Simulation summary

With r2SCAN, we obtain for BaSrAuGeSi₂ (space group Fmmm) a DOS at E_F with SOC of 0.13 per eV per atom.
With r2SCAN+rVV10, we obtain for K₃AgAu₂Cl₉ (space group P-3m1) a DOS at E_F with SOC of 0.15 per eV per atom.
Calculations on Ta₅VIr₂ (space group P-4m2) with r2SCAN yield a DOS at E_F with SOC of 0.37 per eV per atom and a cohesive energy E_c including the spin-orbit interaction of 7.41 eV per atom.
With r2SCAN, we obtain for SrTaGe₃ (space group P6₃/mmc) a DOS at E_F with SOC of 0.24 per eV per atom.
With r2SCAN+rVV10, we obtain for Y₈Ge₃BiTe₄ (space group R-3m) a DOS at E_F with SOC of 0.17 per eV per atom.
With r2SCAN, we obtain for MnNi₂Ir (space group I-4m2) a DOS at E_F with SOC of 0.74 per eV per atom and a cohesive energy E_c including the spin-orbit interaction of 4.88 eV per atom.
Calculations on Sc₄PtZn₃ (space group P4/mmm) with r2SCAN yield a DOS at E_F with SOC of 0.66 per eV per atom and a cohesive energy E_c including the spin-orbit interaction of 3.84 eV per atom.
With r2SCAN, we obtain for Ca₂Pd₃PtSn₄ (space group P-4m2) a DOS at E_F with SOC of 0.42 per eV per atom.